First-principles data

| Formula | Space group | Functional | Harmonic heat capacity at 298 K by r2SCAN [J/(mol K)] |
|---|---|---|---|
| MgHf3N4 | Pm-3m | r2SCAN, harmonic, at constant volume | 153.6 |
| Hf₂TiN₃ | I4/mmm | r2SCAN, harmonic, at constant volume | 116.4 |